First-principles data

Q: What does DFT (LDA) give for PbBrI (space group R3m)?
A: The volume of the conventional unit cell (hexagonal axes) is 323.3 Å³, the number of atoms in the cell is 9 and the volume per atom is 35.92 Å³.

Task: estimate the DFT-PBEsol result for CdSeTe₄Zn₄ (space group Imm2, no. 44).
Answer: unit-cell volume 557.6 Å³ and number of formula units Z 2

Task: estimate the MACE-MPA-0+D3(BJ) (machine-learned potential) result for Bi₂Na₂O₃S (space group Imm2, no. 44).
Answer: cell volume (16 atoms) 309.1 Å³ and volume per atom 19.32 Å³

Task: estimate the DFT-PBEsol result for the calcium tungsten oxide CaWO₄ (space group I4₁/a, no. 88).
Answer: volume of the conventional unit cell (24 atoms) 308.2 Å³ and volume per atom 12.84 Å³

Task: estimate the DFT-r2SCAN result for NaRh₆Sn₄ intermetallic (space group P6̄m2, no. 187).
Answer: cell volume 198.9 Å³ and number of formula units Z 1

Task: estimate the DFT-r2SCAN result for ZrCuSi2 (space group P4/nmm).
Answer: cell volume 123.8 Å³, number of formula units Z 2 and volume per atom 15.47 Å³

Task: estimate the DFT-PBE result for Ru₂NiAgAl₄ intermetallic (space group R3̄m, no. 166).
Answer: unit cell volume (hexagonal axes) 331.0 Å³, number of atoms in the cell 24 and volume per atom 13.79 Å³

Q: What does DFT-HSE06 give for the lead cadmium tin sulfide PbCdSn₂S₄ (space group P2/m, no. 10)?
A: The cell volume is 193.3 Å³ and the number of formula units Z is 1.

Q: What does r²SCAN+D3(BJ)-ATM+SOC give for BaZn3Ga (space group I4mm)?
A: The unit-cell volume (Z = 2) is 215.4 Å³.

Task: estimate the DFT-PBEsol result for the barium calcium oxide BaCa₂O₃ (space group Immm, no. 71).
Answer: unit cell volume (12 atoms) 198.7 Å³

Task: estimate the vdW-DF-C09 result for BaGa4Ge3 (space group P4/mmm).
Answer: conventional cell volume 176.5 Å³ and number of formula units Z 1

Q: What does RPBE give for Ge₃O₈Si (space group Cmmm, no. 65)?
A: The unit cell volume is 229.1 Å³, the number of atoms in the cell is 24 and the volume per atom is 9.547 Å³.

Q: What does DFT-PBEsol give for HfZrTaNbSn2 (space group C2)?
A: The unit-cell volume is 246.0 Å³, the number of formula units Z is 2 and the volume per atom is 20.50 Å³.

Task: estimate the DFT-r2SCAN result for the barium tungsten fluoride BaWF₈ (space group P2₁/c, no. 14).
Answer: conventional cell volume 598.0 Å³ and number of atoms in the cell 40

Q: What does r²SCAN+rVV10 give for HgC₂NH₈Br₃ (space group P2₁/m, no. 11)?
A: The volume of the conventional unit cell (30 atoms) is 427.8 Å³.

Q: What does GFN1-xTB (tight binding) give for the bismuth gallium selenide Bi₃GaSe₆ (space group R3m, no. 160)?
A: The volume of the conventional unit cell (hexagonal axes) is 739.9 Å³ and the number of atoms in the cell is 30.

Q: What does DFT-PBEsol give for orthorhombic BaO₃Ti?
A: The volume of the unit cell is 128.5 Å³ and the number of atoms in the cell is 10.

Task: estimate the SCAN result for GePtS (space group Pca2₁, no. 29).
Answer: unit-cell volume (12 atoms) 201.5 Å³

Q: What does r²SCAN+rVV10 give for CuO₅TeTi (space group P2₁2₁2₁, no. 19)?
A: The cell volume V (32 atoms) is 382.7 Å³.

Task: estimate the DFT-r2SCAN result for C₅Ca₂Co₅LuY₂ (space group P4₂/mmc, no. 131).
Answer: cell volume V 462.6 Å³ and number of atoms in the cell 30

Q: What does DFT-r2SCAN give for the nickel aluminum phosphide Ni₁₂AlP₃ (space group P4/mmm, no. 123)?
A: The conventional cell volume (Z = 1) is 167.5 Å³.

Task: estimate the DFT-r2SCAN result for the yttrium indium oxide Y₃InO₆ (space group Ia3̄, no. 206).
Answer: cell volume (Z = 8) 1160 Å³

Task: estimate the DFT-r2SCAN result for AlAsGaIn₂P₃ (space group Pmm2, no. 25).
Answer: volume of the conventional unit cell (8 atoms) 188.3 Å³

Task: estimate the EAM (force field) result for Ta₂Al₅Co intermetallic (space group Cmmm, no. 65) (remark: not the ground state; doubtful: it relaxed to a cell whose proportions differ from the given one's by over 8%).
Answer: cell volume V 256.6 Å³ and number of atoms in the cell 16

Q: What does HSEsol give for Au₂Ga₂SSe₃ (space group C2, no. 5)?
A: The volume of the conventional unit cell is 362.9 Å³ and the number of formula units Z is 2.

Task: estimate the r²SCAN+U result for YbCrTeO6 (space group P21212).
Answer: volume of the conventional unit cell 211.5 Å³, number of atoms in the cell 18 and volume per atom 11.75 Å³

Task: estimate the DFT-PBEsol result for V2CrN (space group P63/mmc).
Answer: unit cell volume (Z = 2) 85.24 Å³

Task: estimate the PET-OMAD-S (machine-learned potential) result for Pb4Te3S (space group Pm-3m).
Answer: volume of the unit cell 254.1 Å³, number of atoms in the cell 8 and volume per atom 31.76 Å³

Q: What does DFT-r2SCAN give for the barium copper sulfide BaCu₂S₂ (space group I4/mmm, no. 139)?
A: The cell volume V is 191.1 Å³ and the number of formula units Z is 2.

Task: estimate the LAK result for MoRu intermetallic (space group P4/nmm, no. 129).
Answer: unit cell volume 62.72 Å³ and number of formula units Z 2

Task: estimate the r²SCAN+SOC result for the tantalum carbide Ta₃C₂ (space group R3̄c, no. 167).
Answer: volume of the conventional unit cell (hexagonal axes) 383.1 Å³ and number of formula units Z 6

Task: estimate the DFT-r2SCAN result for Ti4NbB6 (space group Cmmm).
Answer: cell volume 223.7 Å³ and number of formula units Z 2